Calculated properties

## BaGeAs2O8 (C2/m)
DFT-r2SCAN results
elastic Debye temperature: 422.6 K

## Fe2OF3 (Cm)
r²SCAN+U results
volume: 11.7 Å³/atom

## Cu2NiGeS4 (C2)
DFT-r2SCAN results
energy above hull: 10 meV/atom
cohesive energy: 3.95 eV/atom
density: 4.48 g/cm³

## K2GeF6 (P-3m1), holes
r²SCAN + spin-orbit coupling results
remark: The holes are so heavy that they may hop rather than move in bands, which the calculation assumes
Seebeck coefficient at 900 K (doping 1e+18 per cm³): 942 μV/K
Seebeck coefficient at 900 K (doping 1e+19 per cm³): 743 μV/K
Seebeck coefficient at 900 K (doping 1e+20 per cm³): 545 μV/K
Seebeck coefficient at 900 K (doping 1e+21 per cm³): 346 μV/K

## Zr5SnP2 (I4/mcm)
DFT-r2SCAN results
electrons per atom (filled shells, P 3p): 3.6
band centre from the Fermi level (filled shells, P 3p): -4.04 eV

## La7ScAl8O24 (Pm-3m)
DFT-r2SCAN results
energy above hull: 65 meV/atom
cohesive energy: 6.76 eV/atom
density: 6.28 g/cm³

## NbFe9Al2 (P4/mmm)
DFT-r2SCAN results
log moment slope with log volume: 0.89
hydrostatic bulk modulus: 165 GPa

## TlPmMo2O8 (P4/nnc)
r²SCAN shifted to the HSE06 gap results
refractive index at long wavelengths: 2.10
electronic permittivity: 4.39
refractive index at 589 nm: 2.16
birefringence at long wavelengths: 0.032
birefringence at 589 nm: 0.037
Abbe number: 25

## AgCu2TeSe4 (I-42m)
r²SCAN+rVV10 results
remark: elastically unstable
elastic constant (C11): 65.7 GPa
elastic constant (C12): 56.3 GPa
elastic constant (C13): 55.6 GPa
elastic constant (C33): 75.3 GPa
elastic constant (C44): -2.6 GPa
elastic constant (C66): 20.0 GPa

## ordered Cd0.8Hg0.2Te (R3m), +4.5% shear strain between [11-20] and [0001]
Stillinger-Weber (force field) results
lowest optical phonon at the zone centre (negative if imaginary): 26.27 cm⁻¹

## LaGeO3Cl (C2/m)
DFT-r2SCAN results
hole mass (along b): 2.2 m_e
hole mass (along a): 2.5 m_e

## K2RhN2 (P-3m1)
DFT-r2SCAN results
width of hyperbolic range: 1.82 eV
mean interband ε2 from 800 to 2500 nm: 0.02

## C4H8ErNO8 (P21)
r²SCAN+rVV10 results
remark: 4f levels left out
energy above hull: 111 meV/atom
density: 2.96 g/cm³

## Ba4SrLa3Te8 (R-3m)
r²SCAN+rVV10 results
unscreened plasma energy of free electrons: 3.15 eV
lowest plasmon: 1.23 eV
width of clear window above plasmon: 0.00 eV
sunlight absorbed by an opaque piece: 72 %
daylight through a 10 nm film: 90 %
width of hyperbolic range: 0.00 eV

## NbVC2 (Pmmm), 3 + 3 superlattice
HISS results
density of states within about 0.4 eV of the Fermi level: 0.351 states/eV per atom

## I-42d CuAlSe2(101) on R-3m YOF(0001)
r²SCAN+rVV10 results
work of separation: 0.51 J/m²
shortest distance across: 1.73 Å
interface dipole: 1.61 eV

## melt-quenched amorphous Hf2Si2N2O5, zirconium dopant on a hafnium site
DFT-HSE06 results
remark: this method missed its lab check in oxides; a learned potential made the glass; only 2 of 6 sites gave a value
standard deviation over sites of the vertical level above valence band (charge +1 to 0): 0.12 eV

## BaCu3In2 (Cmcm)
DFT-r2SCAN results
plasma frequency: 3.60 eV
rms Fermi velocity: 4.85 ×10⁵ m/s
resistivity times mean free path: 20.7 ×10⁻¹⁶ Ω m²
lowest plasma frequency: 2.87 eV
highest plasma frequency: 4.28 eV
resistivity times mean free path along best axis: 15.2 ×10⁻¹⁶ Ω m²

## AuAlZn (P4/nmm), 1 + 1 superlattice
HSEsol results
calculated band gap: 0.00 eV

## DyCuOSe (P4/nmm)
DFT-HSE06 results
remark: 4f levels left out
calculated band gap: 2.40 eV

## Er5Sb3 (P63/mcm)
r²SCAN+rVV10 results
highest phonon frequency: 178 cm-1
mean phonon frequency: 107 cm-1
Debye temperature of the mean phonon frequency: 206 K
widest phonon gap: 0 cm-1
zero point energy: 20.0 meV/atom
isochoric specific heat at 298 K: 0.162 J/(g K)

## Pb3(BO3)2 (C2/m)
r²SCAN + spin-orbit coupling results
valence spin splitting: 0.00 meV
valence spin splitting coefficient α: 0.00 eV Å
conduction spin splitting: 0.00 meV
conduction spin splitting coefficient α: 0.00 eV Å

## TlHgPuCl6 (P-31c)
r²SCAN+U results
energy above hull: 54 meV/atom
density: 4.83 g/cm³

## K3SmTb2O6 (C2/m)
r²SCAN shifted to the HSE06 gap results
remark: 4f levels left out
onset of direct absorption at 1 per μm: 5.55 eV
calculated onset above band gap: 0.16 eV
onset of direct absorption at 10 per μm: 5.72 eV
direct absorption at 589 nm: 0.00 per μm
efficiency of an ideal solar cell 0.5 μm thick by direct absorption: 0.0 %